rhombohedral WTiMgLiO$_{6}$ (R3) by G₀W₀@r²SCAN => quasiparticle band narrowing at the Fermi energy (G₀W₀ on top of r²SCAN) 9 %, occupied quasiparticle bandwidth from one-shot GW on r2SCAN 0.48 eV, quasiparticle residue Z$_{F}$ at the Fermi surface in G₀W₀ starting from r2SCAN 0.52